Computed values

crystal, method, remark, high-frequency dielectric constant ε∞, static dielectric constant ε0
"a-B-Ca-Si-O-N (cation ratio B:Ca:Si = 62:21:17, N/(N+O) = 0.32)", r²SCAN+rVV10, a learned potential made the glass, 2.86, 6.89
"a-Ge–Sb–Te (14 at.% Ge, 36 at.% Sb and 50 at.% Te)", r²SCAN+rVV10, a learned potential made the glass, 22.5, 54.3
a-Si0.59B0.31Ti0.1Ox, r²SCAN+rVV10, a learned potential made the glass; the cells have voids, 2.27, 4.12
"a-Si-Mg-O-N (cation ratio Si:Mg = 92:8, N/(N+O) = 0.17)", r²SCAN+rVV10, a learned potential made the glass, 2.49, 4.91
"a-Hf-Al-O-N (cation ratio Hf:Al = 92:8, N/(N+O) = 0.27)", r²SCAN+rVV10, a learned potential made the glass, 5.19, 23.2
a-Si0.47B0.29Al0.16Ge0.08Ox, r²SCAN+rVV10, a learned potential made the glass, 2.23, 4.38
a-Pb0.5Te0.5Ox, r²SCAN+rVV10, a learned potential made the glass, 4.69, 22.7
"amorphous germanium-silicon-selenium (50 at.% Ge, 20 at.% Si and 30 at.% Se)", r²SCAN+rVV10, a learned potential made the glass, 14.2, 19.8
a-Al0.57Zn0.37Si0.06Ox, r²SCAN+rVV10, a learned potential made the glass, 3.04, 9.36
amorphous As35Sb31Se21Te13, r²SCAN+rVV10, a learned potential made the glass, 17.5, 32.8
amorphous Ge26As5Te44Se25, r²SCAN+rVV10, a learned potential made the glass, 12.0, 20.1
amorphous Hf85Ba15 oxide, r²SCAN+rVV10, a learned potential made the glass, 4.11, 19.2